With r2SCAN+rVV10, we obtain for Cu₂ZrS₃ (P2₁/m) an area-normalized exfoliation energy of 19.4 meV/Å², an E_exfol/atom of 65 meV/atom, an ionisation energy of the monolayer of 5.45 eV and an E_vac − E_CBM (monolayer) of 4.64 eV.

With r2SCAN+rVV10, we obtain for titanium triselenide (TiSe₃) (P2₁/m) an area-normalized exfoliation energy of 22.0 meV/Å², an E_exfol/atom of 52 meV/atom, an ionisation energy of the monolayer of 5.08 eV, an E_vac − E_CBM (monolayer) of 4.83 eV and a monolayer thickness excluding van der Waals radii of 5.96 Å.

Calculations on As2Se3 (R-3m) with r2SCAN+rVV10 yield an area-normalized exfoliation energy of 20.9 meV/Å², an E_exfol/atom of 51 meV/atom, an ionisation energy of the monolayer of 5.48 eV and an E_vac − E_CBM (monolayer) of 4.57 eV.

Calculations on Pt₂AlTe₆ (P3̄1m) with r2SCAN+D4 yield an area-normalized exfoliation energy of 25.9 meV/Å² and an exfoliation energy without dispersion correction of 7.61 meV/Å².

With r2SCAN+rVV10, we obtain for LiHgI3 (Cmc21) an area-normalized exfoliation energy of 12.4 meV/Å², an E_exfol/atom of 39 meV/atom, an ionisation energy of the monolayer of 6.65 eV and an E_vac − E_CBM (monolayer) of 4.41 eV.

Calculations on InTe₂ (C2/m) with r2SCAN+rVV10 yield an area-normalized exfoliation energy of 19.0 meV/Å², an E_exfol/atom of 52 meV/atom and an ionisation energy of the monolayer of 5.16 eV.

With r2SCAN+rVV10, we obtain for SnSbTe₃ (R3m) an area-normalized exfoliation energy of 21.8 meV/Å² and an exfoliation energy without dispersion correction of 6.38 meV/Å².

Calculations on BiGaCl (P1̄) with r2SCAN+rVV10 yield an area-normalized exfoliation energy of 15.0 meV/Å², an E_exfol/atom of 91 meV/atom, a rigid-layer exfoliation energy of 20.5 meV/Å² and an ionisation energy of the monolayer of 5.07 eV.

Calculations on β-vanadium pentoxide (P2₁/m) with r2SCAN+D4 yield an area-normalized exfoliation energy of 20.2 meV/Å² and an exfoliation energy without dispersion correction of 6.9 meV/Å².

Calculations on HfTe (R3̄m) with r2SCAN+rVV10 yield an area-normalized exfoliation energy of 33.4 meV/Å² and an exfoliation energy without dispersion correction of 7.97 meV/Å².

Calculations on Pb₃Bi₂Se₂S₄ (R3̄m) with r2SCAN+rVV10 yield an area-normalized exfoliation energy of 18.5 meV/Å², an E_exfol/atom of 25 meV/atom, an ionisation energy of the monolayer of 5.87 eV and an E_vac − E_CBM (monolayer) of 4.95 eV.